Crystal; Symmetry; Functional; Vibrational entropy S_vib at T = 50 K [J/(mol K)]; Vibrational entropy S_vib at T = 100 K [J/(mol K)]; Vibrational entropy S_vib at T = 200 K [J/(mol K)]; Vibrational entropy S_vib at T = 298 K [J/(mol K)]; Vibrational entropy S_vib at T = 600 K [J/(mol K)]; Vibrational entropy S_vib at T = 1000 K [J/(mol K)]; measured
Nb2CP; P63/mmc; r2SCAN; 2.4; 16.4; 50.8; 80.0; 142.0; 190.8; -
MnGeO; #44; r2SCAN; 9.6; 30.0; 65.4; 91.2; 140.7; 178.2; -
SrVSi2O6; #15; r²SCAN+U; 8; 35; 101; 161; 298; 416; -
La(SeO4)F; #12; r2SCAN; 20.3; 57.4; 121.8; 171.5; 275.1; 359.8; -
MgHgS2; Cm; r2SCAN; 27.6; 56.8; 104.8; 139.2; 205.6; 256.0; -
Ca3Te2S; #164; r²SCAN+rVV10; 24.0; 76.8; 160.8; 216.0; 318.0; 394.2; -
Mg2V3O8; #12; r²SCAN+U; 6; 35; 122; 205; 396; 552; -
AlTaO4; Pnc2; r2SCAN; 4.2; 18.0; 55.2; 91.8; 177.0; 248.4; -
MnPd7; #225; r2SCAN; 27.2; 98.4; 212.0; 286.4; 422.4; 524.0; -
triclinic cobalt metavanadate (CoV2O6); -; r²SCAN+U; 6.3; 32.4; 98.1; 155.7; 286.2; 393.3; -
ReCl3; R-3m; r²SCAN+rVV10; 15.2; 40.8; 87.6; 122.0; 188.4; 238.4; standard entropy 123.8 J/(mol K) (hexagonal, 298 K)
SrLa2O4; #62; r2SCAN; 18.2; 60.2; 137.9; 196.0; 310.1; 396.9; -
Ti6O; P-31c; r2SCAN; 7.0; 37.1; 109.2; 165.9; 278.6; 365.4; -
Cu2As2O7; C2/c; r2SCAN; 21; 66; 155; 229; 388; 519; -
MgAl2Se2S2; R-3m; r²SCAN+rVV10; 15.4; 55.3; 131.6; 189.0; 303.1; 390.6; -
Na5AuO4; #12; r2SCAN; 16; 62; 158; 236; 395; 519; -